Compound  Symmetry  System  Functional  Result
BaZrGe2O7  C2, #5  T = 300 K  r²SCAN  phonon thermal conductivity along the a axis 4.1 W/m-K; b-direction phonon thermal conductivity kph 2.7 W/m-K; lattice thermal conductivity κl in the c direction 4.6 W/m-K
ZrAgZn17  R3m  -  r²SCAN  color coordinate L* 84; a* (CIELAB colour) 0.00; yellowness (b*) -2; chroma C* 2
Ag6BiBr12 (silver bismuth bromide)  R-3, #148  -  r2SCAN+rVV10  DOS at the Fermi level (SOC included) 0.73 per eV per atom
YFe2Ge2 (yttrium iron germanide)  I4/mmm, #139  (001)-plane biaxial strain: +0.75%  LDA (VWN)  magnetic moment 0.06 μB per atom